When LiCaAlF6 in P-31c is calculated with r2SCAN meta-GGA, the gap slope with pressure is 88.1 meV/GPa, the computed gap slope with log volume is -6.58 eV, the computed least direct gap slope with log volume is -6.74 eV and the hydrostatic bulk modulus is 74.7 GPa.
When PbGe4O9 in C2 is calculated with HSE06 hybrid DFT, the formation energy is -1.6 eV per atom.
We ran r2SCAN meta-GGA on rhombohedral Mn<sub>2</sub>AuC in R-3m, #166 and found that its mean Bader basin volume (Mn) is 9.5 Å³, its mean Bader basin volume (Au) is 20.1 Å³ and its mean Bader basin volume (C) is 10.0 Å³.
We ran r2SCAN meta-GGA on orthorhombic Ni<sub>2</sub>RhTe<sub>4</sub> in Imma, #74 and found that its field gradient Vzz (Rh) is -3.33 ×10²¹ V/m² and its field gradient's asymmetry (Rh) is 0.08.